According to DFT-PBE, LuY(BO3)2 (space group R-3) has a unit cell volume (hexagonal axes, Z = 3) of 355.5 Å³.

According to DFT-r2SCAN, PdCuZn6 (space group C2/m, no. 12) has a volume of the unit cell of 221.4 Å³ and a number of formula units Z of 2.

According to DFT-PBE, WHfO4 (space group P-42_1m, no. 113) has a volume of the conventional unit cell of 145.9 Å³ and a number of atoms in the cell of 12.

At the rev-vdW-DF2 level, CTe2 (space group Pa-3, no. 205) (remark: doubtful: two programs disagree under rev-vdW-DF2) shows a unit cell volume (12 atoms) of 416.0 Å³.

At the RPBE level, cubic perovskite MgTiO3 shows a unit cell volume (5 atoms) of 57.81 Å³.

At the DFT-r2SCAN level, Fe3SnC (space group Pm-3m, no. 221) shows a volume of the conventional unit cell of 54.80 Å³, a number of formula units Z of 1 and a volume per atom of 10.96 Å³.

At the DFT-r2SCAN level, Ca2Cl3F (space group Pmn2_1, no. 31) shows a cell volume V (Z = 2) of 255.9 Å³.

According to DFT-PBEsol, WO3 (space group P4/nmm, no. 129) has a unit cell volume (Z = 2) of 111.5 Å³.

At the DFT-r2SCAN level, PbHg2S3 (space group Cc, no. 9) shows a volume of the conventional unit cell (Z = 4) of 660.0 Å³.

According to TM, Y2ScAl6 (space group P6/mmm, no. 191) has a unit-cell volume of 176.9 Å³ and a number of formula units Z of 1.

According to GFN1-xTB (tight binding), MoSSe (space group P-6m2, no. 187) (remark: doubtful: it relaxed to a cell whose proportions differ from the given one's by over 8%) has a unit cell volume of 113.9 Å³ and a number of atoms in the cell of 6.

According to PBE+D3(BJ), HfCl4 (space group P2/c, no. 13) has a unit-cell volume of 272.7 Å³ and a number of atoms in the cell of 10.